Computed values

formula & symmetry & case & functional & remark & result \\
\hline
YCu5Al7 & Imm2 & - & r2SCAN meta-GGA & - & mean Bader charge (Y) 1.51 e; mean Bader charge (Cu) -1.29 e; mean Bader charge (Al) 0.71 e \\
AgScS₂ & P-3m1, trigonal & Ag-on-Sc antisite defect & HSE06 hybrid DFT & further charges may be stable & transition level above valence band (-1/-2) 0.65 eV; transition level below conduction band (-1/-2) 1.28 eV \\
TiAg & Pmma, orthorhombic & - & HSE06 hybrid DFT & - & calculated band gap 0.0 eV \\
ordered IrNiGe₁.₅Si₀.₅ & Pm, monoclinic & biaxial ε_∥ = +3%, (010) plane & r2SCAN meta-GGA & - & volume 15 Å³ per atom \\
FeWF6 & Fm-3m & - & DFT (PBEsol) & - & calculated band gap 0.0 eV \\
Cu3Au-type TaIr₃ (110) surface & - & outermost layer a half-occupied layer of Ir, subsurface TaIr & r2SCAN meta-GGA & - & surface energy 3.4 J/m² \\
Ta₆GaSi & P-6m2, hexagonal & - & DFT-LDA & - & density of states within about 0.2 eV of the Fermi level 1.235 states/eV per atom \\
RbMgCrCl₆ & P312, trigonal & - & PET-OMat-S (machine-learned potential) & - & shear modulus (Hill average) 8.67 GPa; Young's modulus (Hill average) 22.40 GPa; elastic constant C11 40.38 GPa; elastic constant C12 15.24 GPa; elastic constant C13 10.39 GPa; elastic constant C33 20.46 GPa \\